r²SCAN+rVV10 predicts that C16H30Al2N2O2 (P-1, No. 2) has a hole mass (at 16° from c) of 3.0 m_e, a hole mass (at 34° from [1−10]) of 5.5 m_e and a hole mass (at 13° from [110]) of 12 m_e.